Simulation summary

formula; space group; case; functional; remark; result
orthorhombic Mg-Cu-Ag compound Mg₆CuAg₅; No. 65; -; r2SCAN meta-GGA; -; "Fermi-level DOS projected onto Cu 3d orbitals (per eV per Cu atom) 0.052; Fermi-level DOS projected onto Ag 4d orbitals (per eV per Ag atom) 0.024"
monoclinic Ag₂CdSiTe₃S; No. 8; electron carriers; HSE06 + spin-orbit coupling; -; "thermopower at 300 K for a doping level of 1e+18 cm⁻³ -256 μV K⁻¹; thermopower at 300 K for a doping level of 1e+19 cm⁻³ -96 μV K⁻¹; thermopower at 300 K for a doping level of 1e+20 cm⁻³ -47 μV K⁻¹"
monoclinic potassium thallium gadolinium iodide (K₂TlGdI₆); No. 5; -; r²SCAN+rVV10; -; magnetization 0.18 T
Sn5W8O22; P63/m; F on O's site, site 2a at 0 0 0.25, in the growth that favours it most; r²SCAN with HSE06 band edges; further charges may be stable; formation energy E_f of the defect with charge +1 for a Fermi level at the top of the valence band -1.37 eV
zircon (ZrSiO₄); -; La(Zr)-P(Si); PBE0; -; "donor level (+/0) above Ev 0.63 eV; transition level (0/2−) above Ev 6.20 eV"
hexagonal Co2Ge; P63/mmc; -; r²SCAN+rVV10; -; magnetic moment 0.00 μB per atom
orthorhombic europium thioaluminate; No. 66; 300 K; r2SCAN meta-GGA; -; "lattice component of thermal conductivity (κl) 4.1 W m-1 K-1; lattice thermal conductivity κl in the absence of isotopic disorder 4.1 W m-1 K-1; lattice thermal conductivity including grain-boundary scattering (100 nm grains) 3.0 W m-1 K-1; lattice contribution to the thermal diffusivity 2.6 mm²/s; ρc_v 1.55 MJ/(m³ K); heat-capacity-weighted anharmonic linewidth-to-frequency ratio in percent 1.7"
MoN/BeTe(110) interface; -; -; r²SCAN with HSE06 band edges; "this method failed a lab check: a barrier's change between two contacts on one III–V crystal; this method failed a lab check: a barrier's change between two nitrides or other such compounds on Si or Ge"; "φBn 1.57 eV; φBp 0.843 eV"
triclinic CoSeO₄·5H₂O; No. 2; -; r²SCAN+U+rVV10; -; magnetization 0.19 T
monoclinic Ba₃Be₄Si₄B₄O₂₁; No. 7; -; r2SCAN meta-GGA; without LO-TO splitting; highest Γ-point phonon frequency 1210 1/cm
monoclinic Pd-Pt-Zn compound Pd₂Pt₈Zn; No. 12; -; r2SCAN meta-GGA; -; computed band gap with SOC 0.00 eV
tetragonal lithium fluorosilicate; No. 136; -; HSE06 hybrid DFT; -; computed energy gap 10.82 eV
delafossite LaCuO2; R-3m; -; r2SCAN meta-GGA; -; "Fröhlich coupling constant α for electrons 2.23; conduction-band polaron binding energy 103 meV; e⁻ polaron eff. mass 1.3 mₑ; mean LO phonon frequency ωLO 45 meV"
tetragonal palladium bismuth selenide (Pd₅BiSe₂); No. 139; two-dimensional structure, number of layers: 3; DFT-LDA; -; work function Φ 4.85 eV
monoclinic dysprosium cobalt germanide (Dy₂Co₃Ge₅); No. 15; -; r2SCAN meta-GGA; -; "bare plasma frequency ωpl 2.40 eV; Fermi velocity vF (rms) 2.79 ×10⁵ m/s; ρλ 26.8 ×10⁻¹⁶ Ω m²; ħω_p,min 2.31 eV; maximum plasma frequency 2.45 eV; ρλ product along the best axis 26.1 ×10⁻¹⁶ Ω m²"
Sn2Ge7Si3; P3m1; -; SG4; -; lowest q = 0 optical phonon frequency ν_opt (minus sign if imaginary) 30.83 1/cm